crystal, space group, system, theory, result
CuF6NaRb, #46, -, DFT (r2SCAN), average Bader charge of Rb 0.93 e; average Bader charge of Na 0.91 e; average Bader charge of Cu 1.81 e; average Bader charge of F -0.61 e
Co2Ge2Zr, #139, "(110) biaxial strain, ε = -1.6%", HSE03, calculated band gap 0.0 eV